Formula	Space group	Theory	Result
Ca2Zn5In	Cmcm	DFT-r2SCAN	first-neighbor distance r(Zn–Zn) 2.51 angstrom; distance between the nearest zinc and indium atoms 2.69 angstrom; distance between the nearest calcium and zinc atoms 3.06 angstrom
monoclinic Ca2MgCl6	C2/m	r²SCAN+rVV10	Vzz(Ca) 1.41 ×10²¹ V/m²; η of the EFG at Ca 0.48; unsigned quadrupole coupling constant (QCC) of Ca 1.39 MHz; highest nuclear quadrupole resonance frequency of calcium 0.291 MHz; Vzz(Mg) 0.72 ×10²¹ V/m²; η of the EFG at Mg 0.88
tetragonal Nb2Co2Au	P4/mbm	DFT-r2SCAN	average interband dielectric loss factor ε″ over the 800–2500 nm band 37
tetragonal CrSb2O2Se3	I4/mmm	DFT-r2SCAN	formation energy from the elements -0.7 eV/atom
orthorhombic YB	Cmcm	DFT-r2SCAN	density 4.48 g/cm3; cohesive energy 5.61 eV/atom; DOS at the Fermi level 0.604 per eV per atom
monoclinic SrLaAuTe3	P2_1/m	r²SCAN+rVV10	Te 5s-band center vs. VBM (occupied states) -10.89 eV; number of electrons in occupied 5p states per Te atom 4.8; Te 5p-band center vs. VBM (occupied states) -2.34 eV
rhombohedral Ni4P3S5	R3	DFT-r2SCAN	cell volume per atom 14 Å³/atom
tetragonal Hf4TiZn	P4/mmm	DFT-r2SCAN	magnetic moment 0.0 Bohr magnetons per atom